Simulation summary

Pd2RhCa8 (Cm, no. 8) | r²SCAN | ρ × λ (worst axis) 39.9 ×10⁻¹⁶ Ω m²
Hf2PS (R3m, no. 160) | r²SCAN | ρ × λ (worst axis) 14.8 ×10⁻¹⁶ Ω m²